formula	space group	method	remark	result
cubic Mg3Sc	#221	PBE+U	-	volume of the unit cell 92.21 Å³; number of atoms in the cell 4
hexagonal ThAuIn	#186	PBE	-	volume of the unit cell 153.4 Å³; number of formula units Z 2
triclinic Ba16HgHf3O24	#2	r2SCAN0	-	volume of the unit cell 799.9 Å³; number of atoms in the cell 44
monoclinic MgZn3S4	#6	PBEsol	-	volume of the unit cell 160.5 Å³; number of atoms in the cell 8
hexagonal VPdGa	#194	PBEsol	not the ground state; doubtful	volume of the unit cell (Z = 2) 83.46 Å³; volume per atom 13.91 Å³
tetragonal CeBeB5	#139	r2SCAN	-	volume of the unit cell 302.7 Å³; number of formula units Z 4
triclinic Sn2S3Se	#2	PET-MAD-S 1.6+D3(BJ) (machine-learned potential)	-	volume of the unit cell 287.1 Å³; number of formula units Z 2; volume per atom 23.92 Å³
rhombohedral Ag2TeCl6	#148	r2SCAN+rVV10	-	volume of the unit cell (hexagonal axes, 27 atoms) 673.4 Å³
tetragonal CdSn4Se5	#87	PBEsol	-	volume of the unit cell (Z = 2) 512.5 Å³; volume per atom 25.62 Å³
orthorhombic Ta3B4	#71	GAM	-	volume of the unit cell 139.7 Å³; number of atoms in the cell 14
rhombohedral CsVCl6	#148	r2SCAN	-	volume of the unit cell (hexagonal axes, 24 atoms) 673.4 Å³
trigonal BaTaBiO6	#149	r2SCAN0+SOC	-	volume of the unit cell 146.7 Å³; number of formula units Z 1; volume per atom 16.30 Å³
tetragonal AgZn2GaS4	#121	HSE06	-	volume of the unit cell 333.1 Å³; number of formula units Z 2
monoclinic PdAg2Sn4	#12	r2SCAN+rVV10	-	volume of the unit cell (Z = 2) 308.5 Å³; volume per atom 22.04 Å³
InGa2Al3P6	P31m	PET-MAD-S 1.6 (machine-learned potential)	-	volume of the unit cell (Z = 1) 254.8 Å³
monoclinic AgHgAlTe3	#8	r2SCAN+rVV10	-	volume of the unit cell (12 atoms) 380.9 Å³; volume per atom 31.74 Å³